First-principles data

[PET-MAD-S 1.6+D3(BJ) (machine-learned potential)] ordered CdS₀.₂₅Se₀.₂₅Te₀.₅ in I4̄: bulk modulus = 46 GPa
[r²SCAN] crystalline OsTi on an a-Al₂O₃ substrate, with 2 O/nm² at the interface (remark: a learned potential made the glass): work function of the parted electrode = 4.515 eV, unrelaxed work of separation = 3.333 J/m²
[r²SCAN+rVV10] LiAsF₆·3H₂O in P6₃mc: field gradient Vzz (O) = -15.2 ×10²¹ V/m², field gradient's asymmetry (O) = 0.79, quadrupole coupling size (O) = 9.40 MHz, highest NQR line (O) = 2.58 MHz
[r²SCAN+rVV10] AuPS₄ in P1̄: bulk modulus = 15 GPa